Calculated properties

formula, symmetry, functional, avg. distance from Zr to its 6 NNs [angstrom], avg. distance from Hf to its 6 NNs [angstrom]
Hf3ZrS2Se4Te2, Cm, r2SCAN+D3(BJ), 2.687, 2.698